DFT results

r2SCAN+rVV10 run on film of TbHg (100) on cubic PbTiO3 (100) (remark: this method failed a lab check: work of separation) finished: work of separation = 3.58 J m-2
r2SCAN+rVV10 run on P63/mmc Hf(10-10) on 4H SiC(10-10) (remark: this method failed a lab check: work of separation) finished: work of separation = 4.37 J m-2
r2SCAN+rVV10 run on Fm-3m NaBr(100) on P213 ZrOS(100) finished: work of separation = 0.829 J m-2, shortest film–substrate distance = 2.39 angstrom, interfacial dipole = -0.163 eV
r2SCAN+rVV10 run on Ni (111) deposited on spinel-structured ZnAl2O4 (001) (remark: this method failed a lab check: a work of adhesion's change between two substrates) finished: work of separation = 1.56 J m-2, W_ad (capped at 2γ_metal) = 1.56 J m-2, Young contact angle θ_Y = 112 deg